Computed values

NbTlO₄ (space group No. 30) | SevenNet-l3i5 (machine-learned potential) | lowest zone-center optical phonon frequency (negative if imaginary) 77.76 1/cm
In₄CuAu (space group No. 123), under biaxial strain of +1% in the (110) plane, other dimensions fixed | PET-MAD-S 1.6 (machine-learned potential) | lowest zone-center optical phonon frequency (negative if imaginary) 54.48 1/cm
Pb₂Pt (space group No. 225), in the PtIn₂ lattice | DFT (LDA) | lowest zone-center optical phonon frequency (negative if imaginary) 137.9 1/cm
TiCr2 (space group Fd-3m), +1% uniaxial strain along [111] | PET-OMat-S (machine-learned potential) | lowest zone-center optical phonon frequency (negative if imaginary) 228.6 1/cm
Cu₂SrTe₂ (space group No. 139), -2.4% uniaxial deformation along [100] | HSE12s+SOC | lowest zone-center optical phonon frequency (negative if imaginary) 55.82 1/cm
AuScO₂ (space group No. 166) | SevenNet-0 (machine-learned potential) | lowest zone-center optical phonon frequency (negative if imaginary) 93.72 1/cm
trigonal elemental selenium, +3% uniaxial deformation along [0001] | rVV10 | lowest zone-center optical phonon frequency (negative if imaginary) 111.2 1/cm | directionally averaged lattice thermal conductivity κ_L at 300 K 2.839 W/m·K | κ_ph(300 K) perpendicular to the c axis 1.671 W/m·K | c-axis lattice thermal conductivity at 300 K 5.175 W/m·K | lattice thermal conductivity (κ_xx + κ_yy + κ_zz)/3 at 300 K with one isotope per element 2.908 W/m·K; vs experiment: unstrained Se (P3121): thermal conductivity 2 W/(m K) (298 K); unstrained Se (gray (trigonal), P3121): thermal conductivity 1.31 W/(m K) (in the basal plane, 298 K); unstrained Se (gray, P3121): thermal conductivity 4.52 W/(m K) (along c, 300 K)
ZnAu₃La₂ (space group No. 25) | DFT-PBEsol | lowest zone-center optical phonon frequency (negative if imaginary) 53.15 1/cm
Zn₂Cd₃S₄Se (space group No. 160) | MACE-MPA-0 (machine-learned potential) | lowest zone-center optical phonon frequency (negative if imaginary) 24.52 1/cm
elemental nitrogen (space group No. 20), at 1 GPa | r2SCAN+D3(BJ) | lowest zone-center optical phonon frequency (negative if imaginary) 59.50 1/cm
Ga₂InP₃ (space group No. 119), at 4 GPa | DFT-r2SCAN | lowest zone-center optical phonon frequency (negative if imaginary) 72.90 1/cm | directionally averaged lattice thermal conductivity κ_L at 300 K 53.82 W/m·K | κ_ph(300 K) perpendicular to the c axis 60.93 W/m·K | lattice thermal conductivity (κ_xx + κ_yy + κ_zz)/3 at 300 K with one isotope per element 56.65 W/m·K
AgCu₃Cs₄ (space group No. 25), under biaxial strain of +1% in the (001) plane | DFT-PBEsol | lowest zone-center optical phonon frequency (negative if imaginary) 16.04 1/cm
AgF₂H (space group No. 194), +3% [11̄00]/[0001] shear strain | r2SCAN+D3(BJ) | lowest zone-center optical phonon frequency (negative if imaginary) 12.27 1/cm | relative permittivity ε_r (electronic contribution, averaged over directions) 2.320 | isotropically averaged refractive index n(λ → ∞) 1.523
As₄O₇ (space group No. 2) | DFT-HSE06 | lowest zone-center optical phonon frequency (negative if imaginary) 39.73 1/cm
SiGeO4 (space group P1) | MACE-MPA-0 (machine-learned potential) | lowest zone-center optical phonon frequency (negative if imaginary) 56.32 1/cm
HfZrTa2Si2 (space group I4mm) | DFT-r2SCAN | lowest zone-center optical phonon frequency (negative if imaginary) 110.7 1/cm